With DFT (r2SCAN), we obtain for the ruthenium oxide RuO₃ (#182) a formation energy relative to the convex hull of 79 meV atom⁻¹, an E_coh of 4.53 eV per atom, a total DOS at the Fermi energy of 0.33 per eV per atom, a γ_band of 3.12 mJ/(mol K²) and a crystal density of 5.91 g/cm3.
In experiments on Ni (Fm-3m), the cohesive energy is 4.46 eV per atom (heat of atomization) and the Sommerfeld coefficient is 7.02 mJ/(mol K²) (low temperature, low-temperature heat capacity). In experiments on Ni (fcc, Fm-3m), the density is 8.9 g/cm³ (298 K). With DFT (r2SCAN), we obtain for Ni (#139) a formation energy relative to the convex hull of 90 meV atom⁻¹, an E_coh of 4.56 eV per atom, a total DOS at the Fermi energy of 1.02 per eV per atom, a γ_band of 2.40 mJ/(mol K²) and a crystal density of 9.18 g/cm3.